compound; space group; system; method; remark; result; experimental value
Mg2BN2Cl; C2/c; -; HSE06+BSE; -; refractive index at 589 nm with excitons 2.004; -
rhombohedral barium orthovanadate (Ba3V2O8); R-3m, No. 166; -; PBE+U; without LO-TO splitting; top optical phonon 840 cm-1; -
Cd3HgZn2S6; P3m1; -; TASK; -; theoretical band gap 2.05 eV; -
YBi(PO4)2; I-4m2; -; DFT-r2SCAN; -; "electrons per atom (filled shells, Y 4d) 1.1; band centre from the valence band top (filled shells, Y 4d) -3.68 eV; electrons per atom (filled shells, Bi 6s) 1.9; band centre from the valence band top (filled shells, Bi 6s) -7.26 eV; electrons per atom (filled shells, Bi 6p) 1.1; band centre from the valence band top (filled shells, Bi 6p) -4.82 eV"; -
orthorhombic As2 K2 Pt1; Cmcm, No. 63; -; r2SCAN+rVV10; -; "rms displacement at 298 K (K, a) 0.158 Å; rms displacement at 298 K (K, b) 0.158 Å; rms displacement at 298 K (K, c) 0.157 Å; rms displacement at 298 K (Pt, a) 0.191 Å; rms displacement at 298 K (Pt, b) 0.114 Å; rms displacement at 298 K (Pt, c) 0.107 Å"; -
Mg3Pt5; Cmmm; -; DFT-r2SCAN; -; "absorption of a small sphere in water (400 to 700 nm) 16 μm²/μm³; absorption of a small sphere in water (700 to 1350 nm) 4.5 μm²/μm³"; -
RbK2AgO; P4/mmm; -; r2SCAN+rVV10; -; "electrons per atom (filled shells, O 2p) 5.4; band centre from the valence band top (filled shells, O 2p) -0.54 eV"; -
tetragonal Ni1 Sb4 Sn1 Ti10; I422, No. 97; -; DFT-r2SCAN; -; "colour CIELAB (L*) 72; colour CIELAB (a*) 3; colour CIELAB (b*) 1; colour CIELAB (C*) 3"; -
ilmenite-type lithium niobate; R-3, No. 148; -; r2SCAN+D3(BJ); -; "lowest optical phonon at the zone centre (negative if imaginary) 176.8 cm⁻¹; mean electronic relative permittivity 4.195; long-wavelength refractive index (mean over directions) 2.048; birefringence (extraordinary less ordinary index) -0.387"; LiNbO3 (R3c): electronic permittivity 4.5 (single crystal, at 1060 nm, square of refractive index at 1.06 um), refractive index 2.29 (at 600 nm), size of the birefringence 0.09 (single crystal, at 589 nm)
monoclinic As2 In1 Li1 O7; C2, No. 5; -; DFT-r2SCAN; -; "mean Bader basin volume (Li) 3.7 Å³; mean Bader basin volume (In) 11.6 Å³; mean Bader basin volume (As) 7.5 Å³; mean Bader basin volume (O) 15.6 Å³"; -
MgCdZn2S4; I-42m; -; evGW0; -; theoretical band gap 3.88 eV; -
cubic Pb1 Pd7; Fm-3m, No. 225; at 6 GPa; GFN1-xTB (tight binding); -; volume 15.8 Å³/atom; -
YAlCO; R-3m; (11-20) surface, 5.2 Å film; r2SCAN+D3(BJ)-ATM; -; theoretical smallest direct gap 0.572 eV; -
CaEu2SbO6; P21/c; -; DFT-r2SCAN; -; "states at the Fermi level per eV per atom of its element (Ca 3d) 0.010; states at the Fermi level per eV per atom of its element (Eu 5d) 0.016; states at the Fermi level per eV per atom of its element (Eu 4f) 5.00; states at the Fermi level per eV per atom of its element (Sb 5s) 0.002; states at the Fermi level per eV per atom of its element (Sb 5p) 0.004; states at the Fermi level per eV per atom of its element (O 2p) 0.051"; -
rhombohedral PZT 50/50 (Pb2ZrTiO6); R3m, No. 160; molybdenum in an interstitial position; r2SCAN with HSE06 band edges; further charges may be stable; unpaired electrons (charge -1) 1; -
SrB2S4; P21/c; -; DFT-r2SCAN; -; energy of formation -1.10 eV/atom; -